Calculated properties

DFT-PBEsol run on GaCrIr2O8 (space group Immm, orthorhombic) finished: ΔH_mix relative to IrGaO4 (Cmmm) and IrCrO4 (Cmmm) = -6.354 meV per atom, Poisson's ratio (Voigt–Reuss–Hill average) = 0.315, polycrystalline longitudinal sound velocity = 6.718 km/s, vt (polycrystal) = 3.494 km/s, elastic-constant Debye temperature TD = 538.2 K